Computed values

r²SCAN gives YZnIn [P-6m2] a volume of the unit cell (3 atoms) of 67.71 Å³.
r²SCAN+rVV10 predicts that Heusler ScNi$_2$Al has a volume of the unit cell (16 atoms) of 215.0 Å³.
HSE predicts that Ca$_4$Ta$_2$O$_9$ [P-3c1] has a volume of the unit cell (Z = 2) of 404.7 Å³.
vdW-DF2 gives ScCuSi [P-62m] a volume of the unit cell (9 atoms) of 149.5 Å³.
GGA-PBEsol predicts that Ta3NbPd8 [C2/m] has a volume of the unit cell (24 atoms) of 366.3 Å³.
r²SCAN gives TiPt$_5$Hg$_2$ [P4/mmm] a volume of the unit cell (8 atoms) of 130.8 Å³.
r²SCAN gives PuPd7 [Fm-3m] a volume of the unit cell of 516.5 Å³ and a number of atoms in the cell of 32.
GGA-PBE gives LaIrSi-type BaPtAs a volume of the unit cell of 317.6 Å³ and a number of formula units Z of 4.
MACE-MPA-0 (machine-learned potential) gives Zr$_4$MoPd [P4/mmm] a volume of the unit cell (Z = 1) of 120.9 Å³.
BEEF-vdW predicts that Mn$_4$VFeGe$_2$N$_2$ [I422] (remark: doubtful) has a volume of the unit cell (Z = 2) of 225.4 Å³.
LDA predicts that RbKPb2Cl6 [P4/mmm] has a volume of the unit cell (10 atoms) of 331.9 Å³.
r²SCAN gives Hf$_3$Zr$_2$As$_2$ [C2/m] a volume of the unit cell (Z = 2) of 282.4 Å³.
rigid-ion Morse (force field) gives ZrTiGe$_2$O$_8$ [Cmm2] a volume of the unit cell of 251.7 Å³ and a number of formula units Z of 2.
r²SCAN predicts that ScTaReIr [F-43m] has a volume of the unit cell of 260.2 Å³ and a number of atoms in the cell of 16.
r²SCAN+U predicts that FeO(OH) [Cm] has a volume of the unit cell of 444.4 Å³ and a number of formula units Z of 10.
GGA-PBEsol predicts that TaNb$_3$Co$_4$ [Pm] has a volume of the unit cell (8 atoms) of 111.4 Å³.